Calculated properties

When In3Mo2O12W (C2/m, no. 12) (lattice fixed to that of Mo2WAl3O12) is calculated with PBEsol+DMFT, the Sommerfeld coefficient γ is 23.65 mJ/(mol K²).